First-principles data

AM05 run on SnCSi3 [Cm, #8] finished: volume of the conventional unit cell (Z = 4) = 358.5 Å³
r2SCAN run on Ba8Al10O41B12 [P-1, #2] finished: volume of the conventional unit cell (71 atoms) = 928.7 Å³
r2SCAN run on MnLiAs [P-62m, #189] finished: volume of the conventional unit cell (9 atoms) = 143.5 Å³
PBEsol run on InGa4Sb5 [R3m] finished: volume of the conventional unit cell (hexagonal axes) = 892.7 Å³, number of formula units Z = 3
PBEsol run on NbRh3Ge2 [P4/mmm] finished: volume of the conventional unit cell = 85.87 Å³, number of formula units Z = 1
PET-OMAD-S (machine-learned potential) run on VP (vanadium monophosphide) [I41md, #109] finished: volume of the conventional unit cell = 103.2 Å³, number of atoms in the cell = 8
HSE06+D3 run on PdAg2O2 [Immm, #71] finished: volume of the conventional unit cell (10 atoms) = 131.9 Å³, volume per atom = 13.19 Å³
r²SCAN+rVV10 run on KC4ON3H2 [P21/c] finished: volume of the conventional unit cell (44 atoms) = 581.2 Å³, volume per atom = 13.21 Å³
r²SCAN+rVV10 run on C10H7FN2O2 [P21] finished: volume of the conventional unit cell (Z = 2) = 424.2 Å³
r2SCAN run on AlIrSi6 [R-3m, #166] finished: volume of the conventional unit cell (hexagonal axes) = 1786 Å³, number of atoms in the cell = 96
LDA run on Ca3AsCl3 [Pm-3m, #221] finished: volume of the conventional unit cell (7 atoms) = 175.6 Å³
PBE run on Fe3Y [R-3m, #166] finished: volume of the conventional unit cell (hexagonal axes, 36 atoms) = 544.8 Å³
r2SCAN run on CeCuH4 [Ama2] finished: volume of the conventional unit cell = 234.2 Å³, number of atoms in the cell = 24
PET-MAD-S 1.6 (machine-learned potential) run on Mg2TiSiO6 [R3] finished: volume of the conventional unit cell (hexagonal axes) = 283.5 Å³, number of atoms in the cell = 30
PBEsol run on Ru5W [P-62m, #189] finished: volume of the conventional unit cell = 82.20 Å³, number of formula units Z = 1
r2SCAN run on monoclinic Nb6C5 finished: volume of the conventional unit cell = 268.9 Å³, number of formula units Z = 2
HSE06 run on CoTeO3 [Pnma] (remark: not the ground state) finished: volume of the conventional unit cell (20 atoms) = 242.3 Å³
HSE06 run on gamma titanium monoaluminide finished: volume of the conventional unit cell (2 atoms) = 32.04 Å³, volume per atom = 16.02 Å³
PBEsol run on Cu7Co [P-6m2, #187] finished: volume of the conventional unit cell (Z = 1) = 89.82 Å³, volume per atom = 11.23 Å³
PBEsol run on RuBiO3 [R3c, #161] finished: volume of the conventional unit cell (hexagonal axes, 30 atoms) = 353.4 Å³, volume per atom = 11.78 Å³
r2SCAN run on YNbO4 [P2/c] finished: volume of the conventional unit cell (12 atoms) = 146.6 Å³
HSE06 run on K3P11 [Pbcn, #60] finished: volume of the conventional unit cell (56 atoms) = 1604 Å³
r2SCAN run on Al2BiYO6 [R3, #146] finished: volume of the conventional unit cell (hexagonal axes) = 316.2 Å³, number of formula units Z = 3
PET-OMAD-S (machine-learned potential) run on Hf3Nb2N5 [R-3m] finished: volume of the conventional unit cell (hexagonal axes, 30 atoms) = 330.0 Å³, volume per atom = 11.00 Å³